Calculated properties

We ran PBEsol on Sc<sub>5</sub>PdGa<sub>4</sub> [#123] and found that its unit cell volume (Z = 1) is 180.2 Å³.
When La2MgTe3Se [Pnma] is calculated with r2SCAN, the unit cell volume is 1052 Å³ and the number of atoms in the cell is 28.